Simulation summary

formula  space group  theory  bulk modulus [GPa]
Ba<sub>3</sub>SrTe<sub>4</sub>  Cmmm  r2SCAN+rVV10  33
Lu<sub>2</sub>ZrTaN<sub>4</sub>  P2/m  SevenNet-0 (machine-learned potential)  224
Ca<sub>3</sub>PtO<sub>6</sub>  R-3  r2SCAN meta-GGA  112
Sr<sub>2</sub>Fe<sub>2</sub>As<sub>2</sub>N  C2/m  r2SCAN meta-GGA  63
ZrTiTa<sub>2</sub>Mo<sub>6</sub>  Amm2  GGA-PBEsol  216
K<sub>2</sub>PdP<sub>2</sub>S<sub>6</sub>  Pnma  r2SCAN+rVV10  17
LaInPO  R-3m  r2SCAN meta-GGA  82
RbNa<sub>4</sub>CuO<sub>2</sub>Se  P4/mmm  MACE-MPA-0 (machine-learned potential)  36